Calculated properties

r2SCAN run on BaCu2V2O8 (P-1) finished: mean field temperature = 166 K, Curie Weiss temperature = -117 K, magnon bandwidth = 110 meV, fastest magnon speed = 36 km/s